Calculated properties

crystal  space group  system  functional  result
CaMg2ZnF8  Cmmm, no. 65  -  r²SCAN  nearest neighbours (Mg–F) 1.97 Å; nearest neighbours (Zn–F) 2.02 Å; nearest neighbours (Ca–F) 2.21 Å
Bi2FeTiO6  P1  -  r2SCAN+U  field gradient Vzz (Fe) 15.6 ×10²¹ V/m²; field gradient's asymmetry (Fe) 0.35; field gradient Vzz (Ti) 2.63 ×10²¹ V/m²; field gradient's asymmetry (Ti) 0.21; quadrupole coupling size (Ti) 15.7 MHz; highest NQR line (Ti) 3.36 MHz
V2AuC  R-3m  -  HSE  density of states within about 0.2 eV of the Fermi level 0.464 states/eV per atom; mean Fermi velocity 4.270 10⁵ m/s
CsLaTe2  R3m, no. 160  -2.4% strain applied along the [11-20] axis  r²SCAN  energy relative to the unstrained cell 2.746 meV/atom; uniaxial stress, positive in tension -0.839 GPa
W(110) [Pm-3n] deposited on cubic ZnTe(110)  -  -  r2SCAN+rVV10  shortest distance across 2.58 Å; interface dipole 0.41 eV
P6322 Ni3N(0001) on R-3m SrNiF6(11-20)  -  -  r2SCAN+rVV10  shortest distance across 1.87 Å; interface dipole -2.16 eV
Ba3PbMgUO9  P4/nmm, no. 129  (101) facet  r²SCAN  surface energy 1.02 J/m2
ordered K0.8Na0.2Cl  R-3m, no. 166  -  r2SCAN+rVV10  energy above hull 12 meV/atom; cohesive energy 3.39 eV/atom; density 2.08 g/cm³